r²SCAN run on ScHfTi2As2 (I4mm) finished: DOS at the Fermi level = 0.41 per eV per atom